Calculated properties

compound  symmetry  functional  remark  ΔH_mix relative to Al5N2P3 (Imm2) and Al5N2Sb3 (Imm2) [meV per atom]
Al5N2Sb2P  Cm, no. 8  r2SCAN  doubtful  38.46